Within r2SCAN meta-GGA, CuGeTeO6 (C2/c) is found to have an energy above hull of 36 meV/atom, a cohesive energy of 4.19 eV/atom, a density of 6.14 g/cm³ and a formation energy with spin-orbit coupling of -1.175 eV/atom.
Within HSE06@PBE, CaC$_2$ (P$\bar{1}$, #2) (initial structure: P$\bar{1}$, variant 1) is found to have a computed band gap of 2.71 eV.
The (112) face of ordered Mg$_{0.5}$Hg$_{0.5}$S (P$\bar{4}$m2, #115) (terminated by MgHgS$_2$ over MgHgS$_2$) was studied in r2SCAN meta-GGA, where its outer atoms move out from slab middle (S) equals 0.14 Å, its outer atoms move out from slab middle (Hg) equals -0.47 Å and its outer atoms move out from slab middle (Mg) equals -0.47 Å.
Within r2SCAN meta-GGA, SrLa2Pt9 (R-3m) is found to have an electrons per atom (filled shells, La 5d) of 2.1, a band centre from the Fermi level (filled shells, La 5d) of -3.49 eV, an electrons per atom (filled shells, La 4f) of 0.2, a band centre from the Fermi level (filled shells, La 4f) of -2.59 eV, an electrons per atom (filled shells, Pt 5d) of 9.0 and a band centre from the Fermi level (filled shells, Pt 5d) of -3.35 eV.
Free holes in wurtzite-stannite Ag$_2$HgSnS$_4$ was studied in r2SCAN + spin-orbit coupling (remark: The undoped crystal's own electrons and holes change the coefficient by 10 μV/K or more up to 10¹⁹ per cm³ at 600 K and up to 10¹⁹ at 900 K, and the second set's often at heavier doping and lower temperature too. Those values, of which some even have their sign reversed, hang on the gap, and on giving electrons and holes the same relaxation time. r2SCAN usually makes a gap too narrow. HSE06 gives these bands a gap of 1.04 eV), where its Seebeck coefficient at 300 K (doping 1e+18 per cm³) equals 480 μV/K, its Seebeck coefficient at 300 K (doping 1e+19 per cm³) equals 287 μV/K, its Seebeck coefficient at 300 K (doping 1e+20 per cm³) equals 127 μV/K and its Seebeck coefficient at 300 K (doping 1e+21 per cm³) equals 66 μV/K.
Within r2SCAN meta-GGA, ordered Zn$_2$Zr$_{0.5}$Ti$_{0.5}$O$_4$ (C2/m, #12) is found to have a shear modulus of 62.3 GPa, a Young's modulus of 166 GPa, a Poisson ratio of 0.33, a density of 5.54 g/cm³, a hydrostatic bulk modulus of 165 GPa and a universal anisotropy index of 0.85.
ordered MgPtAl$_{0.5}$Ga$_{0.5}$ (P$\bar{6}$m2, #187) (superlattice with 1/1 periodicity) was studied in r2SCAN meta-GGA, where its density equals 9.235 g/cm³, its mean distance to the nearest neighbour equals 2.647 Å, its lattice constant a equals 4.380 Å, its lattice constant c equals 5.796 Å, its mean distance from Ga to its 3 nearest neighbours equals 2.529 Å and its mean distance from Al to its 3 nearest neighbours equals 2.529 Å.
The (100) surface of Y2Pt2In3 (C2/m) (9.5 Å film) was studied in GGA-PBEsol, where its density of states within about 0.2 eV of the Fermi level equals 0.640 states/eV per atom.
Sn incorporated on the Bi sublattice (Sn$_{Bi}$) in Sr$_3$BiO$_6$ (R$\bar{3}$, #148) (substituted fraction x = 1/4) was studied in HSE06 hybrid DFT, where its density of states within about 0.4 eV of the Fermi level equals 0.861 states/eV per atom.
Within r2SCAN meta-GGA, AcAlF6 (R-3m) is found to have an energy above hull of 0.0 meV/atom, a cohesive energy of 5.77 eV/atom, a density of 6.25 g/cm³ and a formation energy with spin-orbit coupling of -4.220 eV/atom.
Within r2SCAN+rVV10, K3Tl2AgBr6 (C2/m) is found to have a volume of 33.1 Å³/atom.
Within r2SCAN meta-GGA, Zn$_3$BeSe$_4$ (P$\bar{4}$3m, #215) is found to have an isochoric specific heat at 298 K of 0.351 J/(g K).
ordered Ge$_{0.5}$Si$_{0.5}$C (R3m, #160) (uniaxial strain ε = -0.5% along [0001]) was studied in r2SCAN meta-GGA, where its lowest optical phonon at the zone centre (negative if imaginary) equals 175.6 cm⁻¹, its mean lattice thermal conductivity at 300 K equals 198.2 W/(m K), its lattice thermal conductivity across the c axis at 300 K equals 228.3 W/(m K), its lattice thermal conductivity along the c axis at 300 K equals 138.1 W/(m K) and its mean lattice thermal conductivity at 300 K with a single isotope of each element equals 261.4 W/(m K).
Ba2ErSbO6 (Fm-3m) (at 600 K) was studied in r2SCAN meta-GGA, where its frequency below which heat is carried in 100 nm grains (50%) equals 103 cm-1 and its frequency below which heat is carried in 100 nm grains (90%) equals 238 cm-1.
Sc$_4$Rh$_3$Al$_{16}$ (P4/mmm, #123) was studied in r2SCAN meta-GGA, where its mean Bader charge (Sc) equals 1.39 e, its mean Bader charge (Rh) equals -4.26 e and its mean Bader charge (Al) equals 0.45 e.
C$_{12}$H$_9$CdCl$_2$N$_3$ (P$\bar{1}$, #2) was studied in r2SCAN + spin-orbit coupling, where its valence spin splitting equals 0.00 meV, its valence spin splitting coefficient α equals 0.00 eV Å, its conduction spin splitting equals 0.00 meV and its conduction spin splitting coefficient α equals 0.00 eV Å.
LiZnAsO4·H2O (Pna21) was studied in r2SCAN meta-GGA, where its distance to the next valence band equals 0.00 eV.
TlSc$_2$I$_6$ (C2/m, #12) was studied in r2SCAN+rVV10, where its computed band gap equals 0.51 eV.
Within r2SCAN meta-GGA, Zn$_3$MnSe$_4$ (P$\bar{4}$3m, #215) (at 600 kelvin) is found to have a cubic forces at classical thermal displacements percent of harmonic of 29, a four phonon percent of heat carrying phonons scattering of 16 and a tunnelling percent of conductivity of 6.
Within r2SCAN meta-GGA, Na$_2$LaAtO$_6$ (R$\bar{3}$, #148) is found to have a hole mass (in the ab plane) of 3.2 m_e and a hole mass (along c) of 2.9 m_e.
ordered CdGe$_{0.5}$Si$_{0.5}$P$_2$ (I$\bar{4}$, #82) (carriers: holes) was studied in PBEsol, with HSE06's band energies, where its hole mobility from full matrix elements, along the best axis equals 450 cm²/(V s), its hole mobility in the basal plane, where the crystal is tetragonal, trigonal or hexagonal equals 260 cm²/(V s), its hole mobility along c, where the crystal is tetragonal, trigonal or hexagonal equals 450 cm²/(V s), its weighted hole mobility, the mobility times the density-of-states mass to the power 3/2 equals 94 cm²/(V s), its momentum relaxation time of holes equals 85 fs and its size of the Seebeck coefficient with 10¹⁸ holes per cm³, by that model equals 350 μV/K.
Within r2SCAN meta-GGA, Bi3CoNb12O36 (P1) (remark: the magnetic order is undecided) is found to have a largest atomic moment of 2.77 μB, a magnetisation of 0.07 T and a lead of parallel spins over the best other order of 0.0 meV per magnetic atom.
Within Boltzmann equation in r2SCAN+rVV10, ZnPo (F-43m) (temperature: 300) is found to have a mean lattice thermal conductivity at 300 K by the Boltzmann equation in r2SCAN of 10.84 W/(m K), a lattice thermal conductivity in its worst direction at 300 K by the Boltzmann equation in r2SCAN of 10.84 W/(m K), a ratio of the best direction's lattice thermal conductivity to the worst's at 300 K by the Boltzmann equation in r2SCAN of 1.00, a mean width of the phonons, as a share of their frequency, in r2SCAN with dispersion forces at 300 K of 1.0 % and a share of the lattice thermal conductivity that is tunnelling between modes at 300 K by the Boltzmann equation in r2SCAN of 0.89 %.
LaPd$_{10}$Cu$_2$ (Fmmm, #69) was studied in r2SCAN meta-GGA, where its resistivity times mean free path along worst axis equals 19.1 ×10⁻¹⁶ Ω m².